First-principles data

compound  symmetry  theory  energy of formation [eV/atom]
Hg3TeBr6  P1  r²SCAN+rVV10  -0.46
CsInBr4  I41/a  DFT (PBE)  -1.22